Computed values

We ran PBE on TaCrP in Pnma and found that its volume of the unit cell (Z = 4) is 162.4 Å³. When Rb3KI8 in Cm is calculated with vdW-DF3-opt2, the volume of the unit cell is 1154 Å³, the number of formula units Z is 2 and the volume per atom is 48.08 Å³. When TaNb2Ge6 in C222 is calculated with r²SCAN, the volume of the unit cell (18 atoms) is 290.1 Å³. We ran PBEsol on CrAg3Te4 in P-42m and found that its volume of the unit cell (8 atoms) is 209.5 Å³ and its volume per atom is 26.19 Å³.